Simulation summary

Formula; Space group; Case; Method; Remark; Result
Mn5Ge3(0001) [P63/mcm] on top of HfO2(101) [P42/nmc]; -; -; r²SCAN+rVV10 with HSE06 band edges; this method failed a lab check: a barrier's change between two metals on one substrate; "electron barrier height 1.76 eV; hole barrier height 4.54 eV"
CrTiSe4; #10; -; HSE; -; computed band gap 0.0 eV
La6Rh3Pd; #11; -; r²SCAN; -; "ħω_p 1.88 eV; rms Fermi velocity ⟨v_F²⟩^(1/2) 2.24 ×10⁵ m/s; ρλ 33.8 ×10⁻¹⁶ Ω m²; smallest intraband plasma frequency 1.78 eV; max. plasma freq. 2.03 eV; ρλ product along the best axis 30.3 ×10⁻¹⁶ Ω m²"
Y2FeSi2; #12; -; r²SCAN; -; elastic constant C46 4.5 GPa
copper selenite; #61; -; r²SCAN; -; "bulk-to-shear modulus ratio 1.95; vl 4.65 km/s; transverse sound velocity 2.57 km/s; mean acoustic wave velocity 2.86 km/s; θ_Debye 363 K; theoretical minimum κL 0.99 W/(m K)"
Mn3PO7; #160; -; SevenNet-0 (machine-learned potential); -; "G_VRH 11.79 GPa; Young's modulus (Voigt–Reuss–Hill average) 34.01 GPa; c11 104.1 GPa; c12 85.08 GPa; c13 90.12 GPa; c33 189.1 GPa"
NbVO5; #129; -; r²SCAN; has imaginary modes; "frequency of the most unstable phonon mode -45 cm-1; high-frequency edge of the phonon DOS 1037 cm-1; highest Γ-point LO phonon wavenumber 1033 cm-1"
Gd4Po3S4; C2/m; -; r²SCAN+rVV10; -; occupied S 3p band center relative to the valence band maximum -2.62 eV
Ga6P3SbAs2; #8; -; HSE; -; computed band gap 1.0 eV
TaV2Ru3; #123; -; r²SCAN; -; "optical absorption per unit volume of a small spherical particle in water between 400 and 700 nm 6.5 μm²/μm³; optical absorption per unit volume of a small spherical particle in water between 700 and 1350 nm 3.3 μm²/μm³"
DyMoO4Cl; #12; O vacancy (VO), crystallographic site 4i, (x, y, z) = (0.46, 0, 0.2); r²SCAN with HSE06 band edges; further charges may be stable; luminescence band width at room temperature for capture of a hole by the defect with charge +1 0.72 eV
BaWO4(001) [I41/a]/PbTiO3(100) [P4mm] interface; -; -; r²SCAN+rVV10 with HSE06 band edges; -; "valence band discontinuity ΔEv (positive if higher in BaWO4) -2.30 eV; conduction band discontinuity ΔEc (positive if higher in BaWO4) 1.06 eV"
PbB2O3F2; #157; -; r²SCAN; -; "position of the strongest Raman peak 139 cm-1; percent of the area under the Raman spectrum due to the strongest band 40; Raman efficiency (strongest line) 35 ×10⁻⁹ per cm per sr; total Raman scattering efficiency 88 ×10⁻⁹ per cm per sr; average high-frequency dielectric constant ε∞ 3.24"
Rb4Fe2O5; C2/c; (010) surface, ending in Rb over Rb and 2 O, from the bulk band edges; HSE; -; surface ionization potential (IP) 3.5 eV
Zn2SiF8; C2/m; at 300 K; r²SCAN; -; "50% quantile of the κL-weighted phonon frequency distribution 59 cm-1; 90% quantile of the κL-weighted phonon frequency distribution 180 cm-1"
KTlSe3; #36; -; r²SCAN+rVV10; -; "⟨V_Bader⟩(K) 20.6 Å³; ⟨V_Bader⟩(Tl) 31.3 Å³; ⟨V_Bader⟩(Se) 31.2 Å³"